Computed values

We ran r2SCAN+U on Sr<sub>3</sub>ZnNiO<sub>6</sub> (space group R-3c, no. 167) and found that its hole mass (in the ab plane) is 6.2 m_e and its hole mass (along c) is 1.4 m_e.
When SrCu(HF<sub>2</sub>)F<sub>4</sub> (space group P-1, no. 2) is calculated with r²SCAN, the hole mass (at 7° from b) is 5.5 m_e, the hole mass (at 8° from a) is 8.0 m_e and the hole mass (at 3° from the normal to the ab plane) is 43 m_e.
When K<sub>2</sub>InNpBr<sub>8</sub> (space group P2/m, no. 10) is calculated with r2SCAN+rVV10, the hole mass (at 6° from [101]) is 10 m_e.
We ran r2SCAN+U on BaY<sub>2</sub>CoO<sub>5</sub> (space group Pnma, no. 62) and found that its hole mass (along b) is 2.6 m_e, its hole mass (along c) is 27 m_e and its hole mass (along a) is 43 m_e.
When FeNbO<sub>4</sub> (space group Pnc2, no. 30) is calculated with r2SCAN+U, the hole mass (along c) is 1.2 m_e, the hole mass (along a) is 2.5 m_e and the hole mass (along b) is 2.7 m_e.
We ran r²SCAN on LaPaGe<sub>2</sub>O<sub>8</sub> (space group I-4m2, no. 119) and found that its hole mass (in the ab plane) is 0.74 m_e and its hole mass (along c) is 7.7 m_e.
When Pb(IO3)2 (space group P21/c) is calculated with r²SCAN, the hole mass (at 6° from the normal to the ab plane) is 2.8 m_e, the hole mass (along b) is 2.8 m_e and the hole mass (at 6° from a) is 4.6 m_e.
When CaLa2ThN4 (space group I4/mmm) is calculated with r²SCAN, the hole mass (in the ab plane) is 0.47 m_e and the hole mass (along c) is 3.2 m_e.
When TbH<sub>2</sub>Br (space group R-3m, no. 166) is calculated with r2SCAN+rVV10, the hole mass (in the ab plane) is 0.18 m_e.
When Zn(C<sub>2</sub>NF<sub>3</sub>)<sub>2</sub>(AsF<sub>6</sub>)<sub>2</sub> (space group P2<sub>1</sub>/c, no. 14) is calculated with r2SCAN+rVV10, the hole mass (along c) is 11 m_e and the hole mass (along b) is 18 m_e.
We ran r2SCAN+U+rVV10 on RbAgFeCl<sub>5</sub> (space group C2/c, no. 15) and found that its hole mass (along c) is 1.1 m_e, its hole mass (along b) is 14 m_e and its hole mass (normal to the bc plane) is 26 m_e.
We ran r2SCAN+rVV10 on BaH<sub>2</sub>At (space group Fmmm, no. 69) and found that its hole mass (along c) is 0.33 m_e, its hole mass (along b) is 2.6 m_e and its hole mass (along a) is 2.7 m_e.
We ran r2SCAN+rVV10 on RbTlRuBr<sub>6</sub> (space group P312, no. 149) and found that its hole mass (in the ab plane) is 5.1 m_e and its hole mass (along c) is 8.2 m_e.
We ran r2SCAN+rVV10 on C<sub>9</sub>H<sub>12</sub>BIO<sub>5</sub> (space group P-1, no. 2) and found that its hole mass (at 17° from the normal to the ab plane) is 1.6 m_e and its hole mass (at 11° from b) is 5.0 m_e.
We ran r2SCAN+rVV10 on NaCaTaS4 (space group P21/m) and found that its hole mass (along b) is 0.62 m_e, its hole mass (at 16° from [10−1]) is 2.0 m_e and its hole mass (at 7° from [101]) is 2.6 m_e.
When AgCuK<sub>4</sub>As<sub>2</sub> (space group C2/m, #12) is calculated with r2SCAN+rVV10, the hole mass (at 10° from [101]) is 2.1 m_e, the hole mass (at 6° from [10−1]) is 3.2 m_e and the hole mass (along b) is 4.1 m_e.
We ran r2SCAN+rVV10 on Pr5C2Br8 (space group P-1) and found that its hole mass (at 4° from a) is 0.51 m_e and its hole mass (at 9° from b) is 2.4 m_e.
We ran r2SCAN+rVV10 on C<sub>18</sub>H<sub>12</sub>N<sub>4</sub> (space group P-1, no. 2) and found that its hole mass (at 19° from [1−1−1]) is 0.32 m_e and its hole mass (at 5° from [111]) is 3.0 m_e.
We ran r2SCAN+rVV10 on C<sub>10</sub>H<sub>14</sub>Cd<sub>2</sub>Cl<sub>4</sub>CuN<sub>4</sub>O<sub>8</sub> (space group P-1, no. 2) and found that its hole mass (at 3° from a) is 27 m_e.
We ran r2SCAN+rVV10 on SbAsS<sub>3</sub> (space group Pnma, no. 62) and found that its hole mass (along b) is 0.76 m_e, its hole mass (along a) is 1.2 m_e and its hole mass (along c) is 1.2 m_e.
We ran r2SCAN+rVV10 on RbYCdCl<sub>6</sub> (space group P-31c, no. 163) and found that its hole mass (in the ab plane) is 10 m_e and its hole mass (along c) is 39 m_e.
When NaCr<sub>2</sub>PaO<sub>8</sub> (space group I-4m2, no. 119) is calculated with r²SCAN, the hole mass (in the ab plane) is 12 m_e and the hole mass (along c) is 46 m_e.
When BaSrOTe (space group Cmcm, no. 63) is calculated with r2SCAN+rVV10, the hole mass (along a) is 0.22 m_e, the hole mass (along c) is 1.7 m_e and the hole mass (along b) is 1.8 m_e.
When Sr<sub>7</sub>Mn<sub>7</sub>O<sub>20</sub> (space group P2/m, no. 10) is calculated with r2SCAN+U, the hole mass (along b) is 0.94 m_e, the hole mass (at 17° from the normal to the bc plane) is 1.6 m_e and the hole mass (at 17° from c) is 25 m_e.